crystalline Mo₃TiN₄/amorphous Al₂O₃, interfacial oxygen 7 nm⁻² / r²SCAN (remark: a learned potential made the glass; this method failed its lab check) / effective work function: 6.028 eV
Hf₃Mo/amorphous ZrO₂ / r²SCAN (remark: a learned potential made the glass; this method failed a lab check: effective work function on HfO₂) / effective work function: 3.66 eV